## Be2Zn3CdTe6 in P1
HISS results
volume of the conventional unit cell: 325.7 Å³
number of formula units Z: 1

## Be4Se3O in P-43m
PET-OMat-S (machine-learned potential) results
volume of the conventional unit cell: 114.6 Å³
number of formula units Z: 1

## Mn7Ir in Fm-3m
DFT (r2SCAN) results
volume of the conventional unit cell: 445.8 Å³
number of formula units Z: 4
volume per atom: 13.93 Å³

## CsPd3Bi3 in P6_3/m
r²SCAN+rVV10 results
volume of the conventional unit cell: 420.0 Å³
number of formula units Z: 2

## IrOF3 in Cc
DFT (r2SCAN) results
volume of the conventional unit cell: 264.6 Å³
number of formula units Z: 4

## CV2 in P-3m1
TM results
remark: doubtful: the cell isn't fully relaxed
volume of the conventional unit cell (Z = 1): 32.18 Å³

## HgZnSe2 in P6_3mc
PET-MAD-S 1.6 (machine-learned potential) results
volume of the conventional unit cell: 208.8 Å³
number of formula units Z: 2

## HgGaPaO5 in C2/c
DFT (r2SCAN) results
volume of the conventional unit cell (32 atoms): 539.2 Å³

## PrZn3WN5 in Pna2_1
DFT (r2SCAN) results
volume of the conventional unit cell (Z = 4): 547.6 Å³
volume per atom: 13.69 Å³

## SrSi4O9 in P-6c2
hybrid DFT (HSE06) results
volume of the conventional unit cell: 333.5 Å³
number of formula units Z: 2

## HfSnO4 in Cmmm
PET-OMat-S+D3(BJ) (machine-learned potential) results
volume of the conventional unit cell: 150.0 Å³
number of atoms in the cell: 12

## Ti2TaNbSi8 in Cm
PET-MAD-S 1.6 (machine-learned potential) results
volume of the conventional unit cell: 344.3 Å³
number of atoms in the cell: 24

## RbLi2BN2 in I4/mmm
DFT (r2SCAN) results
volume of the conventional unit cell (Z = 2): 149.4 Å³

## ZrNbC in P-62m
DFT (r2SCAN) results
volume of the conventional unit cell (Z = 3): 127.4 Å³

## TaSiC2 in Pm
CHGNet 0.3.0 (machine-learned potential) results
volume of the conventional unit cell (20 atoms): 243.5 Å³

## Cs2AgCl in R3m
DFT (PBEsol) results
volume of the conventional unit cell (hexagonal axes): 544.7 Å³
number of formula units Z: 3

## RbMn2I3Br2 in C2
DFT (r2SCAN) results
volume of the conventional unit cell: 656.6 Å³
number of formula units Z: 2

## Sc6Te2Se in C2/m
DFT (r2SCAN) results
volume of the conventional unit cell: 410.3 Å³
number of formula units Z: 2
volume per atom: 22.80 Å³

## WNbPt2 in Cmmm
DFT (PBEsol) results
volume of the conventional unit cell: 123.4 Å³
number of atoms in the cell: 8

## Lu6AlGaN2 in Fm-3m
PET-OMat-S (machine-learned potential) results
volume of the conventional unit cell: 789.1 Å³
number of atoms in the cell: 40

## ordered Ti0.5Zr0.5N in P4/mmm
DFT (PBEsol) results
volume of the conventional unit cell: 42.76 Å³
number of atoms in the cell: 4

## TaRhCuGa in F-43m
DFT (r2SCAN) results
volume of the conventional unit cell (Z = 4): 229.6 Å³

## Ba2VReO8 in I-4
DFT (r2SCAN) results
volume of the conventional unit cell: 388.3 Å³
number of formula units Z: 2

## ThBiSb in P4/nmm
vdW-DF-cx results
volume of the conventional unit cell: 179.3 Å³
number of atoms in the cell: 6

## UIr3B2 in P6/mmm
PET-OMat-S (machine-learned potential) results
volume of the conventional unit cell: 81.61 Å³
number of atoms in the cell: 6

## Ti2Ta2O9 in Cmmm
r²SCAN+U results
volume of the conventional unit cell: 331.0 Å³
number of formula units Z: 2

## Sn2Si7C in R3m
DFT (PBEsol) results
volume of the conventional unit cell (hexagonal axes): 612.2 Å³
number of formula units Z: 3
volume per atom: 20.41 Å³

## MgCd2As2 in I41/acd
r²SCAN+rVV10 results
volume of the conventional unit cell (Z = 32): 3955 Å³

## MgGeAs2 in I-42d
MACE-MPA-0 (machine-learned potential) results
volume of the conventional unit cell (16 atoms): 410.2 Å³

## TaW2Mo in Immm
r²SCAN+D3(BJ)-ATM+SOC results
volume of the conventional unit cell (Z = 2): 129.3 Å³

## Ir3Pd in Pm-3m
DFT (PBEsol) results
volume of the conventional unit cell (Z = 1): 56.69 Å³

## La4BiAsSb2 in P2/m
HISS+SOC results
volume of the conventional unit cell: 271.3 Å³
number of atoms in the cell: 8